Computed values

Calculations on LaSb (lanthanum antimonide) (F-43m, no. 216) with SCAN+rVV10 yield a unit cell volume (8 atoms) of 377.2 Å³. Calculations on face-centered cubic actinium with DFT-PBEsol yield a unit cell volume of 169.3 Å³ and a number of atoms in the cell of 4. Calculations on PbAl2TiO6 (C2/c, no. 15) with r2SCAN+rVV10 yield a unit cell volume of 530.8 Å³ and a number of formula units Z of 4. With DFT-PBEsol, we obtain for tetragonal tungsten disilicide a unit cell volume of 80.16 Å³ and a number of formula units Z of 2. Calculations on La6YCd (I-42m, no. 121) with DFT-r2SCAN yield a unit cell volume (Z = 2) of 551.0 Å³. Calculations on PbF2 (Fm-3m) with DFT-PBEsol yield a unit cell volume of 199.9 Å³ and a number of atoms in the cell of 12. Calculations on K2RhF6 (potassium hexafluororhodate(IV)) (P-3m1, no. 164) with DFT-r2SCAN yield a unit cell volume of 130.4 Å³ and a number of atoms in the cell of 9. Calculations on SrLaNi2Sb2 (P-3m1, no. 164) with DFT-r2SCAN yield a unit cell volume (Z = 1) of 147.7 Å³ and a volume per atom of 24.62 Å³. Calculations on SrCuFeB2 (I-4m2, no. 119) with DFT-PBEsol yield a unit cell volume (Z = 2) of 136.8 Å³ and a volume per atom of 13.68 Å³. Calculations on VTaCSi (R3m, no. 160) with DFT-PBE yield a unit cell volume (hexagonal axes, 12 atoms) of 156.0 Å³. With DFT-r2SCAN, we obtain for SrAu4 (C2/m, no. 12) a unit cell volume of 222.4 Å³ and a number of formula units Z of 2. Calculations on ScSn3Ge4 (Pm-3m, no. 221) with WC yield a unit cell volume of 182.4 Å³ and a number of formula units Z of 1. Calculations on ZrVIr (Imma, no. 74) with DFT-r2SCAN yield a unit cell volume of 196.9 Å³ and a number of formula units Z of 4. With MACE-MPA-0 (machine-learned potential), we obtain for CoFe (Imma) a unit cell volume (Z = 4) of 93.01 Å³. With DFT-PBEsol, we obtain for CrWTiHf2N5 (Imm2) a unit cell volume of 202.5 Å³ and a number of atoms in the cell of 20. Calculations on Bi4GeS7 (C2/m) with vdW-DF-cx yield a unit cell volume (24 atoms) of 582.7 Å³. With DFT (LDA), we obtain for NbW3Se8 (P-6m2) a unit cell volume of 237.9 Å³, a number of atoms in the cell of 12 and a volume per atom of 19.83 Å³. Calculations on ZnO (zinc oxide) with DFT-HSE06 yield a unit cell volume of 47.77 Å³ and a number of atoms in the cell of 4. With DFT-r2SCAN, we obtain for Hf2GaO (P6_3/mmc, no. 194) a unit cell volume (8 atoms) of 121.6 Å³. Calculations on Ru5CuAl6 (Immm, no. 71) with DFT-r2SCAN yield a unit cell volume (Z = 2) of 316.6 Å³. With DFT-r2SCAN, we obtain for SrTiO3 (strontium titanate) (P2_1/m, no. 11) a unit cell volume of 163.5 Å³ and a number of atoms in the cell of 10. Calculations on Ti3MoCu4 (R-3m) with EAM (force field) yield a unit cell volume (hexagonal axes, Z = 3) of 349.4 Å³ and a volume per atom of 14.56 Å³. With DFT-r2SCAN, we obtain for Zr4InC2S (P-6m2, no. 187) a unit cell volume of 135.8 Å³, a number of formula units Z of 1 and a volume per atom of 16.97 Å³. Calculations on LiTiPt2 (Fm-3m, no. 225) with DFT-PBEsol yield a unit cell volume of 224.8 Å³ and a number of atoms in the cell of 16. Calculations on SrAl2PtPb (Fmm2, no. 42) with DFT (LDA) yield a unit cell volume (Z = 4) of 438.4 Å³. With DFT-r2SCAN, we obtain for zinc-blende gallium nitride a unit cell volume of 91.00 Å³, a number of formula units Z of 4 and a volume per atom of 11.37 Å³. Calculations on Ru2Te3 (R-3, no. 148) with DFT-HSE06 yield a unit cell volume (hexagonal axes) of 674.7 Å³ and a number of atoms in the cell of 30. With r2SCAN+rVV10, we obtain for TlSc(SO4)2 (P-3m1, no. 164) a unit cell volume (Z = 1) of 185.3 Å³. Calculations on Sc2ZrPd (P4/mmm, no. 123) with PET-OMAD-S (machine-learned potential) yield a unit cell volume (4 atoms) of 79.93 Å³. Calculations on SrTl4 (I4/mmm) with DFT-r2SCAN yield a unit cell volume of 309.4 Å³ and a number of atoms in the cell of 10. With DFT-PBE, we obtain for CdHgSe2 (P3m1, no. 156) a unit cell volume of 120.9 Å³ and a number of atoms in the cell of 4. With SCAN, we obtain for Bi2O2Se (bismuth oxyselenide) (I4/mmm, no. 139) a unit cell volume of 185.6 Å³ and a number of atoms in the cell of 10.